First-principles data

[HSE06 + spin-orbit coupling] rhombohedral CdIn4As4S (R3m), hole transport: 900 K Seebeck coefficient when doped to 1e+18 carriers per cubic centimeter = -104 uV/K, 900 K Seebeck coefficient when doped to 1e+19 carriers per cubic centimeter = 298 uV/K, 900 K Seebeck coefficient when doped to 1e+20 carriers per cubic centimeter = 181 uV/K, 900 K Seebeck coefficient when doped to 1e+21 carriers per cubic centimeter = 81 uV/K
[HSE06 + spin-orbit coupling] monoclinic Zr(PO4)F (C2/c), n-type conduction: 900 K Seebeck coefficient when doped to 1e+18 carriers per cubic centimeter = -777 uV/K, 900 K Seebeck coefficient when doped to 1e+19 carriers per cubic centimeter = -579 uV/K, 900 K Seebeck coefficient when doped to 1e+20 carriers per cubic centimeter = -381 uV/K, 900 K Seebeck coefficient when doped to 1e+21 carriers per cubic centimeter = -186 uV/K
[r2SCAN + spin-orbit coupling] cubic Sr4Bi6O19 (I23), hole transport (remark: The undoped crystal's own electrons and holes change the coefficient by 10 μV/K or more up to 10¹⁹ per cm³ at 600 K and up to 10²⁰ at 900 K, and the second set's often at heavier doping and lower temperature too. Those values, of which some even have their sign reversed, hang on the gap, and on giving electrons and holes the same relaxation time. r2SCAN usually makes a gap too narrow. HSE06 gives these bands a gap of 1.57 eV; The holes are so heavy that they may hop rather than move in bands, which the calculation assumes): 900 K Seebeck coefficient when doped to 1e+18 carriers per cubic centimeter = -394 uV/K, 900 K Seebeck coefficient when doped to 1e+19 carriers per cubic centimeter = -443 uV/K, 900 K Seebeck coefficient when doped to 1e+20 carriers per cubic centimeter = 48 uV/K, 900 K Seebeck coefficient when doped to 1e+21 carriers per cubic centimeter = 209 uV/K
[HSE06 + spin-orbit coupling] orthorhombic ZrCoP (Pnma), hole transport: 900 K Seebeck coefficient when doped to 1e+18 carriers per cubic centimeter = -29 uV/K, 900 K Seebeck coefficient when doped to 1e+19 carriers per cubic centimeter = -28 uV/K, 900 K Seebeck coefficient when doped to 1e+20 carriers per cubic centimeter = -22 uV/K, 900 K Seebeck coefficient when doped to 1e+21 carriers per cubic centimeter = 36 uV/K
[r2SCAN + spin-orbit coupling] monoclinic Bi2(SeO3)3 (P21/c), n-type conduction: 900 K Seebeck coefficient when doped to 1e+18 carriers per cubic centimeter = -688 uV/K, 900 K Seebeck coefficient when doped to 1e+19 carriers per cubic centimeter = -490 uV/K, 900 K Seebeck coefficient when doped to 1e+20 carriers per cubic centimeter = -290 uV/K, 900 K Seebeck coefficient when doped to 1e+21 carriers per cubic centimeter = -85 uV/K
[r2SCAN + spin-orbit coupling] Tl3TaSe4 (I-43m), holes: 900 K Seebeck coefficient when doped to 1e+18 carriers per cubic centimeter = 780 uV/K, 900 K Seebeck coefficient when doped to 1e+19 carriers per cubic centimeter = 582 uV/K, 900 K Seebeck coefficient when doped to 1e+20 carriers per cubic centimeter = 384 uV/K, 900 K Seebeck coefficient when doped to 1e+21 carriers per cubic centimeter = 190 uV/K
[r2SCAN + spin-orbit coupling] orthorhombic SnO (Pca21), n-type conduction: 900 K Seebeck coefficient when doped to 1e+18 carriers per cubic centimeter = -691 uV/K, 900 K Seebeck coefficient when doped to 1e+19 carriers per cubic centimeter = -494 uV/K, 900 K Seebeck coefficient when doped to 1e+20 carriers per cubic centimeter = -301 uV/K, 900 K Seebeck coefficient when doped to 1e+21 carriers per cubic centimeter = -140 uV/K
[r2SCAN + spin-orbit coupling] La2MgTiO6 (P21/c), holes: 900 K Seebeck coefficient when doped to 1e+18 carriers per cubic centimeter = 847 uV/K, 900 K Seebeck coefficient when doped to 1e+19 carriers per cubic centimeter = 649 uV/K, 900 K Seebeck coefficient when doped to 1e+20 carriers per cubic centimeter = 451 uV/K, 900 K Seebeck coefficient when doped to 1e+21 carriers per cubic centimeter = 259 uV/K
[HSE06 + spin-orbit coupling] cubic ordered GaAs0.25P0.75 (P-43m), n-type conduction: 900 K Seebeck coefficient when doped to 1e+18 carriers per cubic centimeter = -586 uV/K, 900 K Seebeck coefficient when doped to 1e+19 carriers per cubic centimeter = -394 uV/K, 900 K Seebeck coefficient when doped to 1e+20 carriers per cubic centimeter = -242 uV/K, 900 K Seebeck coefficient when doped to 1e+21 carriers per cubic centimeter = -148 uV/K
[HSE06 + spin-orbit coupling] triclinic Tl3SbS4 (P-1), hole transport: 900 K Seebeck coefficient when doped to 1e+18 carriers per cubic centimeter = 695 uV/K, 900 K Seebeck coefficient when doped to 1e+19 carriers per cubic centimeter = 496 uV/K, 900 K Seebeck coefficient when doped to 1e+20 carriers per cubic centimeter = 299 uV/K, 900 K Seebeck coefficient when doped to 1e+21 carriers per cubic centimeter = 113 uV/K
[HSE06 + spin-orbit coupling] triclinic Sn2GeF6 (P-1), hole transport: 900 K Seebeck coefficient when doped to 1e+18 carriers per cubic centimeter = 735 uV/K, 900 K Seebeck coefficient when doped to 1e+19 carriers per cubic centimeter = 536 uV/K, 900 K Seebeck coefficient when doped to 1e+20 carriers per cubic centimeter = 338 uV/K, 900 K Seebeck coefficient when doped to 1e+21 carriers per cubic centimeter = 140 uV/K
[r2SCAN + spin-orbit coupling] orthorhombic CuGaTeSe (I212121), hole transport (remark: The undoped crystal's own electrons and holes change the coefficient by 10 μV/K or more up to 10¹⁸ per cm³ at 600 K and up to 10¹⁹ at 900 K, and the second set's often at heavier doping and lower temperature too. Those values, of which some even have their sign reversed, hang on the gap, and on giving electrons and holes the same relaxation time. r2SCAN usually makes a gap too narrow. HSE06 gives these bands a gap of 1.09 eV): 900 K Seebeck coefficient when doped to 1e+18 carriers per cubic centimeter = -79 uV/K, 900 K Seebeck coefficient when doped to 1e+19 carriers per cubic centimeter = 396 uV/K, 900 K Seebeck coefficient when doped to 1e+20 carriers per cubic centimeter = 272 uV/K, 900 K Seebeck coefficient when doped to 1e+21 carriers per cubic centimeter = 131 uV/K
[r2SCAN + spin-orbit coupling] orthorhombic BaTeS2 (Imm2), hole transport (remark: The undoped crystal's own electrons and holes change the coefficient by 10 μV/K or more up to 10¹⁸ per cm³ at 900 K, and the second set's often at heavier doping and lower temperature too. Those values hang on the gap, and on giving electrons and holes the same relaxation time. r2SCAN usually makes a gap too narrow. HSE06 gives these bands a gap of 1.64 eV): 900 K Seebeck coefficient when doped to 1e+18 carriers per cubic centimeter = 592 uV/K, 900 K Seebeck coefficient when doped to 1e+19 carriers per cubic centimeter = 438 uV/K, 900 K Seebeck coefficient when doped to 1e+20 carriers per cubic centimeter = 251 uV/K, 900 K Seebeck coefficient when doped to 1e+21 carriers per cubic centimeter = 117 uV/K
[r2SCAN + spin-orbit coupling] rhombohedral SrZr(BO3)2 (R-3), hole transport: 900 K Seebeck coefficient when doped to 1e+18 carriers per cubic centimeter = 830 uV/K, 900 K Seebeck coefficient when doped to 1e+19 carriers per cubic centimeter = 632 uV/K, 900 K Seebeck coefficient when doped to 1e+20 carriers per cubic centimeter = 433 uV/K, 900 K Seebeck coefficient when doped to 1e+21 carriers per cubic centimeter = 236 uV/K
[r2SCAN + spin-orbit coupling] ZnWO4 (P21/c), holes (remark: The undoped crystal's own electrons and holes change the coefficient by 10 μV/K or more up to 10¹⁸ per cm³ at 900 K, and the second set's often at heavier doping and lower temperature too. Those values hang on the gap, and on giving electrons and holes the same relaxation time. r2SCAN usually makes a gap too narrow. HSE06 gives these bands a gap of 2.03 eV): 900 K Seebeck coefficient when doped to 1e+18 carriers per cubic centimeter = 618 uV/K, 900 K Seebeck coefficient when doped to 1e+19 carriers per cubic centimeter = 470 uV/K, 900 K Seebeck coefficient when doped to 1e+20 carriers per cubic centimeter = 283 uV/K, 900 K Seebeck coefficient when doped to 1e+21 carriers per cubic centimeter = 146 uV/K
[r2SCAN + spin-orbit coupling] orthorhombic Ba2BiVO6 (Cmc21), hole transport (remark: The holes are so heavy that they may hop rather than move in bands, which the calculation assumes): 900 K Seebeck coefficient when doped to 1e+18 carriers per cubic centimeter = 769 uV/K, 900 K Seebeck coefficient when doped to 1e+19 carriers per cubic centimeter = 570 uV/K, 900 K Seebeck coefficient when doped to 1e+20 carriers per cubic centimeter = 371 uV/K, 900 K Seebeck coefficient when doped to 1e+21 carriers per cubic centimeter = 167 uV/K
[r2SCAN + spin-orbit coupling] monoclinic Ba3Al2P4 (C2/c), n-type conduction: 900 K Seebeck coefficient when doped to 1e+18 carriers per cubic centimeter = -695 uV/K, 900 K Seebeck coefficient when doped to 1e+19 carriers per cubic centimeter = -499 uV/K, 900 K Seebeck coefficient when doped to 1e+20 carriers per cubic centimeter = -302 uV/K, 900 K Seebeck coefficient when doped to 1e+21 carriers per cubic centimeter = -116 uV/K
[r2SCAN + spin-orbit coupling] CuAu-ordered CuAlS2, n-type conduction: 900 K Seebeck coefficient when doped to 1e+18 carriers per cubic centimeter = -567 uV/K, 900 K Seebeck coefficient when doped to 1e+19 carriers per cubic centimeter = -375 uV/K, 900 K Seebeck coefficient when doped to 1e+20 carriers per cubic centimeter = -214 uV/K, 900 K Seebeck coefficient when doped to 1e+21 carriers per cubic centimeter = -118 uV/K
[HSE06 + spin-orbit coupling] lacroixite (NaAl(PO4)F), hole transport: 900 K Seebeck coefficient when doped to 1e+18 carriers per cubic centimeter = 808 uV/K, 900 K Seebeck coefficient when doped to 1e+19 carriers per cubic centimeter = 610 uV/K, 900 K Seebeck coefficient when doped to 1e+20 carriers per cubic centimeter = 412 uV/K, 900 K Seebeck coefficient when doped to 1e+21 carriers per cubic centimeter = 217 uV/K
[r2SCAN + spin-orbit coupling] orthorhombic Li4Ba3Sb4 (Immm), hole transport (remark: The undoped crystal's own electrons and holes change the coefficient by 10 μV/K or more up to 10²⁰ per cm³ at 300 K, up to 10²⁰ at 600 K and up to 10²⁰ at 900 K, and the second set's often at heavier doping and lower temperature too. Those values, of which some even have their sign reversed, hang on the overlap, and on giving electrons and holes the same relaxation time. r2SCAN can close a real gap. HSE06 gives these bands a gap of 0.02 eV): 900 K Seebeck coefficient when doped to 1e+18 carriers per cubic centimeter = -3 uV/K, 900 K Seebeck coefficient when doped to 1e+19 carriers per cubic centimeter = -1 uV/K, 900 K Seebeck coefficient when doped to 1e+20 carriers per cubic centimeter = 22 uV/K, 900 K Seebeck coefficient when doped to 1e+21 carriers per cubic centimeter = 52 uV/K
[r2SCAN + spin-orbit coupling] monoclinic InTaO3 (C2/m), n-type conduction: 900 K Seebeck coefficient when doped to 1e+18 carriers per cubic centimeter = -668 uV/K, 900 K Seebeck coefficient when doped to 1e+19 carriers per cubic centimeter = -470 uV/K, 900 K Seebeck coefficient when doped to 1e+20 carriers per cubic centimeter = -277 uV/K, 900 K Seebeck coefficient when doped to 1e+21 carriers per cubic centimeter = -112 uV/K
[r2SCAN + spin-orbit coupling] orthorhombic Y2TeO6 (P212121), n-type conduction: 900 K Seebeck coefficient when doped to 1e+18 carriers per cubic centimeter = -576 uV/K, 900 K Seebeck coefficient when doped to 1e+19 carriers per cubic centimeter = -378 uV/K, 900 K Seebeck coefficient when doped to 1e+20 carriers per cubic centimeter = -190 uV/K
[r2SCAN + spin-orbit coupling] Sr2CaMoO6 (Fm-3m), holes: 900 K Seebeck coefficient when doped to 1e+18 carriers per cubic centimeter = 852 uV/K, 900 K Seebeck coefficient when doped to 1e+19 carriers per cubic centimeter = 654 uV/K, 900 K Seebeck coefficient when doped to 1e+20 carriers per cubic centimeter = 456 uV/K, 900 K Seebeck coefficient when doped to 1e+21 carriers per cubic centimeter = 257 uV/K
[r2SCAN + spin-orbit coupling] normal spinel Mg2SnO4, n-type conduction: 900 K Seebeck coefficient when doped to 1e+18 carriers per cubic centimeter = -490 uV/K, 900 K Seebeck coefficient when doped to 1e+19 carriers per cubic centimeter = -295 uV/K, 900 K Seebeck coefficient when doped to 1e+20 carriers per cubic centimeter = -124 uV/K